* TiNbGa2 (space group Amm2): r2SCAN meta-GGA enthalpy of formation -0.5 eV atom⁻¹
* RuSb (space group Pnma): r2SCAN meta-GGA enthalpy of formation -0.2 eV atom⁻¹